Calculated properties

Compound; Symmetry; System; Theory; Remark; Result
C1 O3 Ra1; Pnma, No. 62; -; r²SCAN; -; V/N 17 Å³/atom
C4 Si1 Ta2 Ti1; P3m1, No. 156; +1% biaxial strain in the (10-10) plane; HSE; -; "near-Fermi-level density of states (DOS, window half-width ≈ 0.2 eV) 0.391 states/eV per atom; strain-induced change in total energy 2.334 meV atom⁻¹; mean biaxial stress (tension positive) 3.079 GPa"
Mg2GeO4; Fd-3m; Ca on Ge's site; the study of a defect (r²SCAN, against HSE06's band edges, with one trapped carrier's self-interaction removed); -; defect formation energy at mid-gap under the most favorable growth conditions 3.99 eV
Cr1 Ga2 Ta6; P6̄2m, No. 189; -; r²SCAN; -; "Ta 5d PDOS at EF (states/eV/Ta atom) 0.80; Cr 3d PDOS at EF (states/eV/Cr atom) 1.09; Ga 4s PDOS at EF (states/eV/Ga atom) 0.007; Ga 4p PDOS at EF (states/eV/Ga atom) 0.18"
ZrCuSi; I4/mmm; -; r²SCAN; -; "ħω_p 4.15 eV; r.m.s. Fermi speed 5.75 ×10⁵ m/s; ρ0 × λ 16.9 ×10⁻¹⁶ Ω m²; lowest plasma frequency ωp 3.96 eV; largest principal value of ωp 4.25 eV; resistivity × MFP along the best axis 16.2 ×10⁻¹⁶ Ω m²"
Bi1 F6 Y1; Fm3̄m, No. 225; (100) slab, F-terminated, with YBiF₄ beneath; r²SCAN; -; surface energy per unit area 0.4 J/m^2
RuAl2; Fddd; -; HSE; -; V/N 14 Å³/atom
As1 Ga5 N4; R3m, No. 160; -; PET-MAD-S 1.6 (machine-learned potential); -; K0 146 GPa
Ga2 Ge1 Ti5; I4/mcm, No. 140; -; r²SCAN; -; "Ti 3d PDOS at EF (states/eV/Ti atom) 0.83; Ga 4s PDOS at EF (states/eV/Ga atom) 0.011; Ga 4p PDOS at EF (states/eV/Ga atom) 0.18; Ge 4s PDOS at EF (states/eV/Ge atom) 0.005; Ge 4p PDOS at EF (states/eV/Ge atom) 0.072"
HoBi2O4Br; P4/mmm; -; r²SCAN; 4f levels left out; "first-order pressure coefficient of the electronic gap -36.5 meV/GPa; theoretical dE_g/d ln V 2.47 eV; theoretical dE_g^dir/d ln V 1.69 eV; bulk modulus B 67.6 GPa"
F2 Xe1; I4/mmm, No. 139; -; r²SCAN+rVV10; -; "elastic modulus c11 23.0 GPa; elastic modulus c12 11.9 GPa; elastic modulus c13 10.6 GPa; elastic modulus c33 53.7 GPa; elastic modulus c44 11.7 GPa; elastic modulus c66 11.2 GPa"
CsNaIn2F6; Pc; -; r²SCAN; -; ΔEf -2.7 eV atom⁻¹